DFT results

Sr8Pt7GeTe8O48 (space group P312); r2SCANh; formation energy -1.61 eV atom⁻¹
C7H5Bi (space group Pc); optB88-vdW (remark: doubtful: it includes the strain energy of another functional's geometry); formation energy 0.34 eV atom⁻¹
Fe2MnGa (space group Fm-3m); DFT-HSE06; formation energy -0.04 eV atom⁻¹
SrHfO3 (space group Imma); DFT-r2SCAN; formation energy -3.65 eV atom⁻¹; vs experiment: SrHfO3 (monoclinic): formation enthalpy = -1827 kJ/mol, or -3.787 eV/atom
KAsSe2 (space group Cc); r2SCAN+D4; formation energy -0.71 eV atom⁻¹
TiCo3Zn2 (space group P4/mmm); DFT-r2SCAN; formation energy -0.10 eV atom⁻¹
Hf2FeIn (space group P4/mmm); DFT-r2SCAN; formation energy -0.12 eV atom⁻¹
BaAuP (space group P6_3/mmc); r2SCAN+rVV10; formation energy -1.04 eV atom⁻¹
SbSi3Te6 (space group P-31m); HSE06+D3; formation energy -0.07 eV atom⁻¹
ZrTi2Ni4P4 (space group Pm); DFT-r2SCAN; formation energy -1.03 eV atom⁻¹
Ca4AgAuN2 (space group Amm2), 1 + 1 superlattice; r2SCAN+rVV10 (remark: doubtful: it includes the strain energy of another functional's geometry); formation energy -0.85 eV atom⁻¹
UFeAs (space group C2/m); DFT-r2SCAN; formation energy -0.60 eV atom⁻¹